DFT results

r²SCAN run on Be1 O6 V2 [C2/c] finished: field gradient Vzz (Be) = 0.029 ×10²¹ V/m², field gradient's asymmetry (Be) = 0.59, quadrupole coupling size (Be) = 0.037 MHz, highest NQR line (Be) = 0.019 MHz, field gradient Vzz (V) = -3.01 ×10²¹ V/m², field gradient's asymmetry (V) = 0.90